Simulation summary

A substitutional Cr impurity at the Hf site in Hf0.3333O0.6667 glass (avg. over sites) was studied in HSE06 (remark: this method missed its lab check; a learned potential made the glass), where its vertical trap level above the valence band edge for q = -1 → 0 equals 0.54 eV, its vertical defect level below Ec, charge state -1 to 0 equals 5.07 eV, its vertical trap level above the valence band edge for q = -1 → -2 equals 5.46 eV, its vertical defect level below Ec, charge state -1 to -2 equals 0.16 eV, its vertical trap level above the valence band edge for q = -2 → -1 equals 2.17 eV and its vertical defect level below Ec, charge state -2 to -1 equals 3.45 eV.

P on O's site in amorphous SiO2 (mean over sites) was studied in HSE06 (remark: this method missed its lab check; a learned potential made the glass; HSE06 spreads holes too much in silica), where its vertical trap level above the valence band edge for q = -1 → 0 equals 3.81 eV and its vertical defect level below Ec, charge state -1 to 0 equals 3.68 eV.

The Pt interstitial in La0.4O0.6 glass (avg. over sites) was studied in HSE06 (remark: this method missed its lab check; a learned potential made the glass), where its vertical trap level above the valence band edge for q = +4 → +3 equals 2.46 eV, its vertical defect level below Ec, charge state +4 to +3 equals 2.30 eV, its vertical trap level above the valence band edge for q = +3 → +2 equals 2.12 eV, its vertical defect level below Ec, charge state +3 to +2 equals 2.64 eV, its vertical trap level above the valence band edge for q = +1 → +2 equals 0.04 eV and its vertical defect level below Ec, charge state +1 to +2 equals 4.73 eV.

The C interstitial in Ti0.3333O0.6667 glass (avg. over sites) was studied in HSE06 (remark: this method missed its lab check; a learned potential made the glass; only 3 of 6 sites gave a value), where its vertical trap level above the valence band edge for q = +3 → +4 equals 1.52 eV and its vertical defect level below Ec, charge state +3 to +4 equals 2.72 eV.

A substitutional H impurity at the O site in Si0.4N0.4O0.2 glass (avg. over sites) was studied in HSE06 (remark: this method missed its lab check in oxides; a learned potential made the glass; only 3 of 6 sites gave a value), where its vertical trap level above the valence band edge for q = -1 → 0 equals 0.67 eV and its vertical defect level below Ec, charge state -1 to 0 equals 4.03 eV.

Mn on Zr's site in amorphous Zr2Al2O7 (mean over sites) was studied in HSE06 (remark: this method missed its lab check; a learned potential made the glass), where its vertical trap level above the valence band edge for q = 0 → -1 equals 3.27 eV, its vertical defect level below Ec, charge state 0 to -1 equals 2.00 eV, its vertical trap level above the valence band edge for q = -1 → -2 equals 4.66 eV and its vertical defect level below Ec, charge state -1 to -2 equals 0.61 eV.

A substitutional Cr impurity at the Si site in Al0.25Si0.125O0.625 glass (avg. over sites) was studied in HSE06 (remark: this method missed its lab check; a learned potential made the glass; HSE06 spreads holes too much in silica; only 1 of 6 sites gave a value), where its vertical trap level above the valence band edge for q = +1 → +2 equals -0.97 eV and its vertical defect level below Ec, charge state +1 to +2 equals 6.54 eV.

Within HSE06, an O vacancy in Al0.2857Mg0.1429O0.5714 glass (avg. over sites) (remark: this method missed its lab check; a learned potential made the glass; only 1 of 6 sites gave a value) is found to have a vertical trap level above the valence band edge for q = 0 → -1 of 5.93 eV and a vertical defect level below Ec, charge state 0 to -1 of -0.86 eV.